* calcium silver chloride Ca₂Ag₃Cl₈ [C2/m, no. 12]: r²SCAN+rVV10 valence-band separation Ev1 − Ev2 within the VBM spin channel 0.00 eV
* PbInCrCl6 [P312]: r²SCAN+U+rVV10 valence-band separation Ev1 − Ev2 within the VBM spin channel 0.08 eV
* Li2Cr3NbO8 [P63mc]: r²SCAN+U valence-band separation Ev1 − Ev2 within the VBM spin channel 0.00 eV
* potassium manganese bromide KMnBr₃ [Pnma, no. 62]: r²SCAN+U+rVV10 valence-band separation Ev1 − Ev2 within the VBM spin channel 0.06 eV
* silver indium fluoride Ag₃InF₈ [P1, no. 1]: r²SCAN valence-band separation Ev1 − Ev2 within the VBM spin channel 0.09 eV
* cesium manganese chloride Cs₂Mn₃Cl₈ [C2/m, no. 12]: r²SCAN+U+rVV10 valence-band separation Ev1 − Ev2 within the VBM spin channel 0.07 eV
* barium rhenium chloride BaReCl₆ [R3̄, no. 148]: r²SCAN+rVV10 valence-band separation Ev1 − Ev2 within the VBM spin channel 0.05 eV
* ordered Cs₁.₅K₀.₅NpSe₃ [C2/m, no. 12]: r²SCAN+rVV10 valence-band separation Ev1 − Ev2 within the VBM spin channel 0.03 eV
* magnesium iron aluminum oxide MgFeAlO₄ [P4₁22, no. 91]: r²SCAN+U valence-band separation Ev1 − Ev2 within the VBM spin channel 0.02 eV
* cadmium vanadium chloride Cd₃VCl₈ [R3̄m, no. 166]: r²SCAN+U+rVV10 valence-band separation Ev1 − Ev2 within the VBM spin channel 0.02 eV
* manganese iron selenide MnFeSe₂ [P4̄m2, no. 115]: r²SCAN+rVV10 valence-band separation Ev1 − Ev2 within the VBM spin channel 0.01 eV
* cesium sodium plutonium chloride Cs₂NaPuCl₆ [I4/m, no. 87]: r²SCAN+rVV10 valence-band separation Ev1 − Ev2 within the VBM spin channel 0.23 eV, absolute energy difference between the majority- and minority-spin VBMs 2.59 eV